Calculated properties

## trigonal BrGaLa [P-3m1, #164]
r2SCAN+rVV10 results
energy of formation: -1.51 eV per atom

## orthorhombic BiCuPdSe3 [P212121, #19], interstitial H atom
HSE06 hybrid DFT results
transition level above valence band (+1/0): 1.00 eV
transition level below conduction band (+1/0): 0.00 eV